Compound; Symmetry; Functional; Result
Ta4Nb3Co6; R-3m; r2SCAN; "Drude plasma energy ħΩ_p 2.06 eV; Fermi-surface rms average of vF 1.59 ×10⁵ m/s; resistivity–mean free path product (ρλ) 20.4 ×10⁻¹⁶ Ω m²; smallest intraband plasma frequency 1.62 eV; ωp,max 2.25 eV; product of resistivity and electron mean free path along the most favourable axis 17.5 ×10⁻¹⁶ Ω m²"
Ba6SbTe2I3; C2/m; r²SCAN+rVV10; "Drude plasma energy ħΩ_p 3.04 eV; Fermi-surface rms average of vF 6.48 ×10⁵ m/s; resistivity–mean free path product (ρλ) 35.3 ×10⁻¹⁶ Ω m²; smallest intraband plasma frequency 2.94 eV; ωp,max 3.10 eV; product of resistivity and electron mean free path along the most favourable axis 34.4 ×10⁻¹⁶ Ω m²"
CuCoMnSe3; P21/m; r²SCAN+rVV10; "Drude plasma energy ħΩ_p 1.87 eV; Fermi-surface rms average of vF 2.88 ×10⁵ m/s; resistivity–mean free path product (ρλ) 44.0 ×10⁻¹⁶ Ω m²; smallest intraband plasma frequency 0.76 eV; ωp,max 2.92 eV; product of resistivity and electron mean free path along the most favourable axis 19.4 ×10⁻¹⁶ Ω m²"
YCoGa3; Pm-3m; r2SCAN; "Drude plasma energy ħΩ_p 2.56 eV; Fermi-surface rms average of vF 3.47 ×10⁵ m/s; resistivity–mean free path product (ρλ) 28.5 ×10⁻¹⁶ Ω m²; spin polarization of the current -21 %"
V4MnRu; Cmmm; r2SCAN; "Drude plasma energy ħΩ_p 3.82 eV; Fermi-surface rms average of vF 3.55 ×10⁵ m/s; resistivity–mean free path product (ρλ) 13.0 ×10⁻¹⁶ Ω m²; smallest intraband plasma frequency 3.13 eV; ωp,max 4.15 eV; product of resistivity and electron mean free path along the most favourable axis 11.1 ×10⁻¹⁶ Ω m²"
Ti2WFe5B2; P4/mbm; r2SCAN; "Drude plasma energy ħΩ_p 0.78 eV; Fermi-surface rms average of vF 1.98 ×10⁵ m/s; resistivity–mean free path product (ρλ) 169 ×10⁻¹⁶ Ω m²; smallest intraband plasma frequency 0.76 eV; ωp,max 0.79 eV; product of resistivity and electron mean free path along the most favourable axis 164 ×10⁻¹⁶ Ω m²"
Li4CeCu3F12; Im-3; r²SCAN+U; "Drude plasma energy ħΩ_p 0.14 eV; Fermi-surface rms average of vF 0.08 ×10⁵ m/s; resistivity–mean free path product (ρλ) 214 ×10⁻¹⁶ Ω m²; spin polarization of the current -100 %"
La2TiIr4Si3; P-4m2; r2SCAN; "Drude plasma energy ħΩ_p 2.91 eV; Fermi-surface rms average of vF 3.58 ×10⁵ m/s; resistivity–mean free path product (ρλ) 22.0 ×10⁻¹⁶ Ω m²; smallest intraband plasma frequency 1.80 eV; ωp,max 3.34 eV; product of resistivity and electron mean free path along the most favourable axis 16.8 ×10⁻¹⁶ Ω m²"
ZrAt2Br; Cmcm; r²SCAN+rVV10; "Drude plasma energy ħΩ_p 2.23 eV; Fermi-surface rms average of vF 5.60 ×10⁵ m/s; resistivity–mean free path product (ρλ) 69.0 ×10⁻¹⁶ Ω m²; smallest intraband plasma frequency 0.59 eV; ωp,max 3.72 eV; product of resistivity and electron mean free path along the most favourable axis 28.8 ×10⁻¹⁶ Ω m²"
Ca2Ir3AuGa4; P-4m2; r2SCAN; "Drude plasma energy ħΩ_p 4.02 eV; Fermi-surface rms average of vF 5.58 ×10⁵ m/s; resistivity–mean free path product (ρλ) 17.5 ×10⁻¹⁶ Ω m²; smallest intraband plasma frequency 3.51 eV; ωp,max 4.25 eV; product of resistivity and electron mean free path along the most favourable axis 15.5 ×10⁻¹⁶ Ω m²"
Ba2MgAlSi2; Ibam; r2SCAN; "Drude plasma energy ħΩ_p 2.25 eV; Fermi-surface rms average of vF 2.94 ×10⁵ m/s; resistivity–mean free path product (ρλ) 33.5 ×10⁻¹⁶ Ω m²; smallest intraband plasma frequency 1.82 eV; ωp,max 2.44 eV; product of resistivity and electron mean free path along the most favourable axis 28.3 ×10⁻¹⁶ Ω m²"
CaZrSe3; P63/mmc; r²SCAN+rVV10; "Drude plasma energy ħΩ_p 0.72 eV; Fermi-surface rms average of vF 2.54 ×10⁵ m/s; resistivity–mean free path product (ρλ) 257 ×10⁻¹⁶ Ω m²; smallest intraband plasma frequency 0.71 eV; ωp,max 0.73 eV; product of resistivity and electron mean free path along the most favourable axis 251 ×10⁻¹⁶ Ω m²"